r2SCAN+U gives the cobalt tantalum oxide CoTaO4 [C2/m] an E above hull of 66 meV atom⁻¹, a crystal density of 7.16 g/cm^3 and a formation energy with SOC of -2.306 eV/atom.

r2SCAN predicts that NaBiS2 [R-3m] has an E above hull of 0.0 meV atom⁻¹, an E_coh per atom of 3.20 eV/atom, a crystal density of 5.14 g/cm^3 and a formation energy with SOC of -0.787 eV/atom.